Within DFT-PBE, Ta<sub>4</sub>Al<sub>3</sub>Ru (space group Im-3m, No. 229) is found to have a cell volume of 263.0 Å³ and a number of atoms in the cell of 16. CsCl-type ZrIr was studied in vdW-DF2, where its cell volume equals 38.74 Å³ and its number of atoms in the cell equals 2. Within DFT-r2SCAN, Mg<sub>2</sub>CuInS<sub>4</sub> (space group I-42m, No. 121) is found to have a cell volume (Z = 2) of 351.0 Å³ and a volume per atom of 21.94 Å³. Within DFT (LDA), Sr<sub>3</sub>CuAg<sub>2</sub>As<sub>3</sub> (space group R32, No. 155) is found to have a cell volume (hexagonal axes) of 617.4 Å³ and a number of formula units Z of 3. Within DFT-r2SCAN, HfTa<sub>2</sub>W<sub>2</sub>C<sub>5</sub> (space group P3m1, No. 156) is found to have a cell volume (Z = 1) of 110.1 Å³. Sc<sub>2</sub>Ru<sub>3</sub>Al (space group Cmmm, No. 65) was studied in DFT-r2SCAN, where its cell volume (12 atoms) equals 183.1 Å³. Within GFN1-xTB (tight binding), NbSi6C3Ge4 (space group R3m) is found to have a cell volume (hexagonal axes) of 733.8 Å³, a number of atoms in the cell of 42 and a volume per atom of 17.47 Å³. ZnAl6SiN8 (space group P-42m) was studied in DFT-PBEsol, where its cell volume (Z = 1) equals 167.2 Å³ and its volume per atom equals 10.45 Å³. Mg<sub>3</sub>ZnO<sub>4</sub> (space group P3m1, No. 156) was studied in DFT-PBEsol, where its cell volume equals 95.10 Å³ and its number of atoms in the cell equals 8. Within DFT-r2SCAN, Cu<sub>3</sub>Zn<sub>7</sub> (space group C2/m, No. 12) is found to have a cell volume (20 atoms) of 259.2 Å³ and a volume per atom of 12.96 Å³. Within HSEsol, Au<sub>20</sub>Te<sub>3</sub>S<sub>7</sub> (space group P2, No. 3) is found to have a cell volume (30 atoms) of 754.8 Å³. Within PET-MAD-S 1.6 (machine-learned potential), KF (space group Fm-3m, No. 225) is found to have a cell volume of 150.7 Å³ and a number of formula units Z of 4. Within DFT-r2SCAN, B2 AgBr is found to have a cell volume (Z = 1) of 45.34 Å³ and a volume per atom of 22.67 Å³. Within DFT-PBEsol, CuAlSn2O6 (space group R3) is found to have a cell volume (hexagonal axes) of 327.4 Å³ and a number of atoms in the cell of 30. Within PET-OMAD-S (machine-learned potential), MgCd<sub>3</sub>Ta<sub>4</sub>Cu<sub>16</sub> (space group P-43m, No. 215) is found to have a cell volume of 321.8 Å³ and a number of atoms in the cell of 24. Within DFT-r2SCAN, TlPbIn<sub>9</sub>Hf<sub>3</sub>(BO<sub>3</sub>)<sub>14</sub> (space group R3, No. 146) is found to have a cell volume (hexagonal axes, Z = 3) of 2367 Å³.